Computed values

When Ruddlesden–Popper Ba₃Zr₂O₇ is calculated with SevenNet-l3i5 (machine-learned potential), the conventional cell volume is 400.0 Å³ and the number of atoms in the cell is 24.
When Fr3KBrCl3 in Amm2 is calculated with HSE06, the volume of the unit cell (16 atoms) is 707.4 Å³.
When ScGaAl4N6 in Cm is calculated with PET-MAD-S 1.6 (machine-learned potential), the conventional cell volume (Z = 2) is 268.9 Å³.
We ran r2SCAN on TiGeO₄ in I4₁/amd, no. 141 and found that its unit cell volume (Z = 4) is 252.3 Å³.
When VTaFe₄ in F-43m, no. 216 is calculated with PBEsol (remark: doubtful), the cell volume (Z = 4) is 284.9 Å³.
We ran PBE+D3(BJ) on K in Im-3m, no. 229 and found that its unit-cell volume is 137.9 Å³, its number of atoms in the cell is 2 and its volume per atom is 68.97 Å³.
We ran SOGGA11 on SnGe₆Se₃S₂Te₂ in Imm2, no. 44 (remark: doubtful: it relaxed to a cell whose proportions differ from the given one's by over 8%) and found that its unit cell volume (28 atoms) is 616.3 Å³.
We ran r2SCAN on NaLi₂V₃O₆ in Cm, no. 8 and found that its unit-cell volume (24 atoms) is 207.5 Å³.
We ran r²SCAN+D3(BJ)-ATM on Cd2HgZn2S5 in Cm and found that its volume of the unit cell is 454.1 Å³ and its number of formula units Z is 2.
When V₂RhPt₉ in P4/mmm, no. 123 is calculated with r2SCAN, the unit cell volume is 177.7 Å³ and the number of atoms in the cell is 12.
We ran r2SCAN on HfNi4P2 in P42/mnm and found that its cell volume (Z = 2) is 166.4 Å³ and its volume per atom is 11.88 Å³.
We ran r²SCAN+rVV10 on CeMgSbN in P4/nmm, no. 129 and found that its unit cell volume is 169.3 Å³ and its number of formula units Z is 2.
We ran r2SCAN on Ni₄Pd₄Ag in I4/mmm, no. 139 and found that its unit cell volume is 239.4 Å³ and its number of formula units Z is 2.
We ran r2SCAN on Y₅CoIn₂ in Pbam, no. 55 and found that its unit cell volume (16 atoms) is 426.1 Å³.
We ran r²SCAN+U+rVV10 on Ti₂SnO₄ in I4₁/a, no. 88 and found that its unit cell volume is 366.0 Å³ and its number of formula units Z is 4.
We ran EAM (force field) on TiCu₄Al in Cmmm, no. 65 and found that its cell volume V (Z = 2) is 166.4 Å³ and its volume per atom is 13.86 Å³.
We ran PBEsol on tausonite (SrTiO₃) and found that its volume of the conventional unit cell (Z = 1) is 59.13 Å³.
We ran r2SCAN on C15 ZrZn2 in Fd-3m and found that its unit cell volume (Z = 8) is 397.7 Å³.
We ran PBEsol on Mn₂FeAl₃ in P4/mmm, no. 123 and found that its volume of the unit cell is 73.14 Å³ and its number of atoms in the cell is 6.
We ran r2SCAN on InAgO in P-42m, no. 111 and found that its unit cell volume (Z = 4) is 241.5 Å³.
When Fe6AlBiN2 in Fm-3m is calculated with PET-OMat-S (machine-learned potential), the cell volume V (40 atoms) is 470.4 Å³.
We ran r2SCAN on ScZr₂Al₃ in Imma, no. 74 and found that its conventional cell volume is 461.6 Å³ and its number of atoms in the cell is 24.
When Hf₂ZrTiO₈ in P-4m2, no. 115 is calculated with PET-MAD-S 1.6 (machine-learned potential), the volume of the conventional unit cell is 130.5 Å³, the number of formula units Z is 1 and the volume per atom is 10.88 Å³.
We ran r2SCAN on AuPb₂Sn₂ in Ccc2, no. 37 and found that its unit-cell volume (20 atoms) is 549.6 Å³.